Simulation summary

| Formula | Space group | Case | Method | Remark | Result | measured |
|---|---|---|---|---|---|---|
| Cs2WBr4Cl2 | C2/m | - | r2SCAN+U+rVV10 | - | formation energy -1.45 eV/atom | - |
| strontium gallium titanium oxide (Sr2GaTiO6) | Fm-3m, cubic | - | r2SCAN meta-GGA | - | magnetisation 0.097 T; spin polarisation at Fermi level -87 % | - |
| intermetallic CrCo2Zn | P4/mmm, tetragonal | - | r2SCAN meta-GGA | - | field gradient Vzz (Cr) -2.30 ×10²¹ V/m²; field gradient's asymmetry (Cr) 0.39; quadrupole coupling size (Cr) 8.36 MHz; highest NQR line (Cr) 4.29 MHz; field gradient Vzz (Co) -2.45 ×10²¹ V/m²; field gradient's asymmetry (Co) 0.87 | - |
| Zr3BS3(001) | P2_1/m, monoclinic | - | r2SCAN meta-GGA | - | surface energy 0.36 J/m2 | - |
| In6NP3As2 | Pm, monoclinic | Pb atom occupying an In lattice site (Pb(In)) (site 2 of 6), substituted fraction x = 1/12 | DFT-LDA | doubtful: it includes the strain energy of another functional's geometry | substitution energy 1.06 eV | - |
| In2PAs | R3m, rhombohedral | - | r2SCAN meta-GGA | - | lattice constant a 4.247 Å; lattice constant c 41.63 Å; density 5.140 g/cm³; mean distance to the nearest neighbour 2.586 Å; shortest distance from In to its first shell of neighbours 2.560 Å; longest distance from In to its first shell of neighbours 2.642 Å | - |
| HgGeSe | P2_1/m, monoclinic | - | r2SCAN+rVV10 | - | highest phonon frequency 212 cm-1 | - |
| Sr5B3O9F | Cm, monoclinic | - | DFT (PBEsol) | - | formation energy -3.02 eV/atom | - |
| Ru2Ge3 | Pbcn | (110) surface, ending in Ge over Ge and Ge and, on the other side, ending in Ge over Ge and 2 Ru | r2SCAN meta-GGA | - | mean surface energy 1.57 J/m²; mean tensile surface stress averaged over directions 0.9 N/m | - |
| CSi11 | P-4m2, tetragonal | - | r2SCAN meta-GGA | - | density 2.431 g/cm³; mean distance to the nearest neighbour 2.265 Å; lattice constant a 3.718 Å; lattice constant c 15.86 Å; mean distance from the C site to its 4 nearest neighbours 2.101 Å | - |
| TiSiC2 | P6_3mc, hexagonal | uniaxial strain ∥ [11-20]: -0.75% | MACE-MPA-0 (machine-learned potential) | - | energy relative to the unstrained cell 0.370 meV/atom; uniaxial stress, positive in tension -1.343 GPa | - |
| TeO2 | Fdd2, orthorhombic | - | r2SCAN meta-GGA | - | energy above hull 15 meV/atom; cohesive energy 3.69 eV/atom; density 5.53 g/cm³; formation energy with spin-orbit coupling -1.024 eV/atom | TeO2 (P41212): cohesive energy = 241.8 kcal/mol, or 3.495 eV per atom, formation enthalpy = -77.3 kcal/mol (298 K); TeO2 (tetragonal, P41212): density = 6.018 g/cm³ (298 K, X-ray density) |
| C10H10Cl2CoN2O2 | C2/c, monoclinic | - | r2SCAN+rVV10 | - | field gradient Vzz (Cl) 8.61 ×10²¹ V/m²; field gradient's asymmetry (Cl) 0.11; quadrupole coupling size (Cl) 17.0 MHz; highest NQR line (Cl) 8.52 MHz | - |
| ZrFeNi | Imma | - | r2SCAN meta-GGA | - | mean Bader charge (Zr) 1.34 e; mean Bader charge (Fe) -0.43 e; mean Bader charge (Ni) -0.90 e | - |
| intermetallic Ti4Ga3Al | Pmmm, orthorhombic | - | r2SCAN meta-GGA | - | elastic constant (C44) 120 GPa; elastic constant (C55) 74.8 GPa; elastic constant (C66) 120 GPa | - |
| lanthanum scandium indium oxide (LaScIn2O6) | R-3, rhombohedral | - | DFT (PBEsol) | doubtful | hole mass (harmonic mean over directions) 2.363 m_e | - |
| hafnium niobium vanadium nitride (HfNb3V2N6) | P3m1, trigonal | - | r2SCAN meta-GGA | - | formation energy -1.30 eV/atom | - |
| intermetallic CuAgBi | I4/mmm, tetragonal | - | r2SCAN+rVV10 | - | formation energy 0.14 eV/atom | - |
| epitaxial BaO on top of Si(100), with 6 added O atoms | - | - | r2SCAN+rVV10 | an idealized interface; not checked against measurements | inverse interface capacitance with frozen ions 11.7 m²/F; added equivalent oxide thickness with frozen ions 4.0 Å | - |
| RbBa2(N3)5 | P2/c, monoclinic | - | r2SCAN shifted to the HSE06 gap | - | refractive index at long wavelengths 1.87; electronic permittivity 3.50; refractive index at 589 nm 1.92; birefringence at long wavelengths 0.195; birefringence at 589 nm 0.214; Abbe number 25 | - |
| intermetallic Pt3Al | I4/mcm, tetragonal | Pt(4f) photoemission peak, reference: platinum, in space group 225 | r2SCAN meta-GGA | - | binding energy from the Fermi level 71.50 eV; binding energy shift 0.43 eV; initial state part of the shift -0.05 eV; screening part of the shift 0.48 eV | - |
| intermetallic BaCaAg4 | P6/mmm, hexagonal | - | r2SCAN meta-GGA | - | formation energy -0.29 eV/atom | - |
| Rb2Zn(H2P2O7)2·2H2O | P-1, triclinic | - | r2SCAN meta-GGA | - | elastic constant (C45) 0.8 GPa; elastic constant (C46) 1.1 GPa; elastic constant (C56) 1.3 GPa | - |
| intermetallic YNi4Al8 | I4/mmm, tetragonal | - | r2SCAN meta-GGA | - | colour CIELAB (L*) 75; colour CIELAB (a*) 1; colour CIELAB (b*) -3; colour CIELAB (C*) 3 | - |